HSE06 predicts that a V$_\text{In}$ center in In$_{3}$PO$_{4}$ [No. 173] has a (0/-1) defect level above the top of the valence band of 0.02 eV and a (0/-1) defect level below the bottom of the conduction band of 1.17 eV.
MACE-MPA-0 (machine-learned potential) predicts that Sr2IrSnN2 [Pmmm] has a minimum optical phonon frequency ω$_{min}$ at the Γ point (imaginary modes negative) of -42.40 cm^-1.
r2SCAN+rVV10 shifted to the HSE06 gap gives Na$_{3}$BiCl$_{6}$ [No. 148] a long-wavelength limit of the optical refractive index n$_{∞}$ of 1.79, an electronic dielectric constant of 3.21, a real refractive index (589 nm) of 1.84, a static electronic birefringence of 0.042, a birefringence at 589 nm of 0.046 and an Abbe number (ν$_{d}$) of 23.
HSE06 + SOC predicts that YMgGa [No. 189] has an undoped a-axis Seebeck coefficient at 300 K of 4 μV K⁻¹, an undoped a-axis Seebeck coefficient at 600 K of 0 μV K⁻¹, an undoped a-axis Seebeck coefficient at 900 K of -12 μV K⁻¹, a thermopower S (undoped, c direction, 300 K) of -20 μV K⁻¹, a thermopower S (undoped, c direction, 600 K) of -37 μV K⁻¹ and a thermopower S (undoped, c direction, 900 K) of -38 μV K⁻¹.
a thermal average over PBEsol's bands (fitted to HSE06's, with spin-orbit coupling) gives B3 BeTe (carriers: holes) a valence-band conductivity effective mass based on HSE06 bands of 0.370 m_e.
r²SCAN gives VRhSi [No. 62] a cell volume per atom of 14 Å3/atom.
r²SCAN gives W$_{3}$Mo$_{2}$N$_{5}$ [No. 8] (-0.5% (001) biaxial strain) a unit-cell parameter a of 12.45 Å, a lattice constant b of 2.851 Å, a lattice parameter c of 5.767 Å, a calculated density of 13.30 g/cc, a mean nearest-neighbour distance of 2.162 Å and a shortest N–neighbor distance in the first coordination shell of 2.139 Å.
r²SCAN gives LaRh$_{6}$GeSi$_{3}$ [No. 187] a nearest-neighbour bond length d(Rh–Ge) of 2.46 Å, a nearest-neighbour bond length d(Rh–Si) of 2.46 Å and a nearest-neighbour bond length d(La–Rh) of 3.08 Å.
r2SCAN + SOC gives conduction electrons in cubic antiperovskite Sr$_{3}$SbN (remark: The undoped crystal's own electrons and holes change the coefficient by 10 μV/K or more up to 10¹⁸ per cm³ at 600 K and up to 10¹⁹ at 900 K, and the second set's often at heavier doping and lower temperature too. Those values hang on the gap, and on giving electrons and holes the same relaxation time. r2SCAN usually makes a gap too narrow. HSE06 gives these bands a gap of 0.86 eV) a peak thermoelectric power factor per relaxation time at 300 K of 4.8 ×10¹⁰ W/(m K² s), a peak thermoelectric power factor per relaxation time at 600 K of 13 ×10¹⁰ W/(m K² s) and a peak thermoelectric power factor per relaxation time at 900 K of 24 ×10¹⁰ W/(m K² s).
r2SCAN+U+rVV10 gives RbCrSn$_{2}$Cl$_{8}$ [No. 2] an effective mass of electrons of 10.00 m_e.
r²SCAN predicts that the Mössbauer hyperfine parameters of 119Sn in NiCuSn$_{2}$ [No. 11] has an average isomer shift relative to CaSnO$_{3}$ or SnO$_{2}$ of 2.05 mm/s.
rev-vdW-DF2 predicts that Li$_{5}$NCl$_{2}$ [No. 166] has a cell volume per atom of 14 Å3/atom.
r²SCAN predicts that NbIr$_{3}$In$_{2}$ [No. 123] has a V$_{zz}$(Nb) of 1.09 ×10²¹ V/m², a niobium electric field gradient (EFG) asymmetry parameter of 0.00, an abs(C$_{Q}$) for Nb of 8.44 MHz, a highest pure quadrupole resonance frequency of niobium of 1.41 MHz, a V$_{zz}$(In) of -4.22 ×10²¹ V/m² and an indium electric field gradient (EFG) asymmetry parameter of 0.00.
r2SCAN+U predicts that NiCoO$_{3}$ [No. 2] has a relative change in magnetic moment per unit volumetric strain, (dM/M)/(dV/V) of 0.93 and a K of 206 GPa.
r²SCAN gives Np2Pd2In [P4/mbm] a ⟨V$_{Bader}$⟩(Np) of 22.2 Å^3, a ⟨V$_{Bader}$⟩(Pd) of 22.5 Å^3 and a ⟨V$_{Bader}$⟩(In) of 26.1 Å^3.
r2SCAN+rVV10 predicts that Ba$_{2}$GaSnSe$_{5}$ [No. 36] has a density of states at the Fermi energy of 0.30 per eV per atom.
r2SCAN with HSE06 band edges predicts that interstitial O in BiInO3 [Pna21] has an E$_{ZPL}$ (electron capture, initial charge +4) of 3.14 eV, a d$_{FC}$ (electron capture, initial charge state +4) of 0.71 eV, a mean phonon energy ħω for electron capture at q = +4 of 52 meV, a lower bound on the Huang–Rhys factor S for electron capture in charge state +4 of 13.7, a classical electron capture barrier ΔE$_{b}$ (initial charge +4) of 2.08 eV and a peak emission energy E$_{em}$ for electron capture at charge +4 (if radiative) of 2.43 eV.
r²SCAN predicts that Li3N [P6/mmm] has a calculated density of 1.33 g/cc, an E$_{hull}$ (compound itself excluded from the hull) of -252 meV per atom and a cohesive energy per atom of 2.83 eV/atom. Experimentally, it has a density of 1.27 g/cm³.
r²SCAN gives a (100)-oriented BaY$_{2}$NiO$_{5}$ surface [No. 71] (film 7.5 angstroms in thickness) (remark: not the ground state; doubtful: two programs disagree under PBEsol) a magnetic moment of 0.2 μ_B/atom.
HSE06 gives PKU-5 (Al4B6O15) a computed bandgap energy of 7.8 eV.
r2SCAN+U gives Na$_{2}$ScCrF$_{8}$ [No. 65] a local magnetic moment on Cr of 2.37 μB.
MACE-MPA-0+D3(BJ) (machine-learned potential) predicts that Zn$_{3}$In$_{3}$As$_{2}$PTe$_{3}$ [No. 8] has a cell volume per atom of 28 Å3/atom.
r2SCAN+rVV10 predicts that monolayer GeSe on RuAl(110) (remark: the sheet didn't stay whole) has an unrelaxed separation energy per unit area of 3.772 J m-2, a work function Φ of the contact of 4.833 eV and a vacuum level (VL) shift due to the added sheet of -0.531 eV.
r2SCAN+rVV10 predicts that KGaHfCl6 [P-31c] has a number of electrons in occupied 3p states per K atom of 6.0, a centroid of the occupied K 3p PDOS (E$_{VBM}$ = 0) of -12.10 eV, a number of electrons in occupied 4s states per Ga atom of 2.0, a centroid of the occupied Ga 4s PDOS (E$_{VBM}$ = 0) of -2.52 eV, a number of electrons in occupied 4p states per Ga atom of 0.7 and a number of electrons in occupied 5d states per Hf atom of 2.4.